DFT results

Pa2O4S (space group R-3m) / r2SCAN shifted to the HSE06 gap + SOC / long-wavelength refractive index: 2.80 / optical dielectric constant: 7.87 / index of refraction at 589 nm: 3.23 / birefringence Δn at long wavelengths: 0.020 / optical anisotropy Δn (589 nm): 0.048 / E<sub>onset</sub> (direct absorption, α = 1/μm): 2.18 eV